r2SCAN+rVV10 gives monoclinic PtN2O6 (space group P2_1/c) (300 K) a phonon frequency below which 50% of the heat is carried of 42 1/cm. r2SCAN meta-GGA gives orthorhombic NpNiSrS3 (space group Cmcm) a μ0M of 0.27 T. HSE06 hybrid DFT predicts that Br_S in monoclinic RuSbS (space group P2_1/c) has a (1+/0) thermodynamic transition level above the valence band edge of 0.81 eV, a (1+/0) thermodynamic transition level below the conduction band edge of 0.73 eV, a (0/1-) thermodynamic transition level above the valence band edge of 1.06 eV and a (0/1-) thermodynamic transition level below the conduction band edge of 0.48 eV. r2SCAN meta-GGA gives tetragonal BaSiCl5F (space group I4mm) (remark: doubtful) a me* of 0.90 m_0. GGA-PBEsol gives cubic MgInF3 (space group Pm-3m) a min. optical phonon freq. at Γ (imag. as negative) of 57.62 1/cm, an average high-frequency dielectric constant of 3.754, a directionally averaged long-wavelength refractive index of 1.938 and a signed birefringence (nε − nω) of 0.000. r2SCAN meta-GGA predicts that orthorhombic FeVSi2 (space group Immm) has a maximum spin moment within an atomic sphere of 1.60 Bohr magnetons and an energy of the lowest competing magnetic order relative to the lowest altermagnetic order of -67 meV per magnetic atom. r2SCAN with HSE06 band edges gives Li on Ca's site in CaAlTaO5 (space group C2/c) a ZPL of the conduction-band-to-defect transition (initial charge state 0) of 4.28 eV, a Franck–Condon relaxation energy on electron trapping by the 0 charge state of 1.56 eV, an average phonon energy ⟨ħω⟩ for electron trapping at a defect of charge 0 of 57 meV, a lower limit of the Huang-Rhys parameter for electron capture at q = 0 of 27.4, a classical NMP barrier (e⁻ capture, initial charge state 0) of 1.18 eV and a PL peak position for radiative electron capture by the 0 charge state of 2.72 eV. HSE06 hybrid DFT predicts that As_Ge in glassy O0.6667Ge0.3333 (site average) (remark: this method missed its lab check; a learned potential made the glass; often inside a band) has an ε_vert(0→-1) − E_VBM of 5.00 eV and a vertical transition level (0 → -1), depth below the conduction band minimum of 0.23 eV. r2SCAN+rVV10 with HSE06 band edges gives Bi vacancy in Bi2OS2 (space group P4/nmm) (site 2c at 0.25 0.25 0.63) (remark: further charges may be stable) a zero-phonon line for hole capture in charge state 0 of 0.88 eV, a dFC (hole capture, initial charge state 0) of 1.13 eV, a ⟨ħω⟩ (h⁺ capture, initial q = 0) of 7 meV, a lower bound on the Huang–Rhys factor S for hole capture in charge state 0 of 168.7 and a classical barrier for nonradiative hole capture in charge state 0 of 0.01 eV. MACE-MPA-0 (machine-learned potential) predicts that orthorhombic Ti2W3Ta3 (space group Immm) has a mean atomic volume of 17 Å3/atom. r2SCAN meta-GGA gives rhombohedral InTi2C (space group R3m) an average volume of titanium atoms by Bader partitioning of 10.4 Å³, an average volume of indium atoms by Bader partitioning of 25.6 Å³ and an average volume of carbon atoms by Bader partitioning of 13.7 Å³. r2SCAN meta-GGA gives KPuF4 (space group P4/mmm) a Pu–F nearest-neighbor distance of 2.40 Å and a K–F nearest-neighbor distance of 2.67 Å.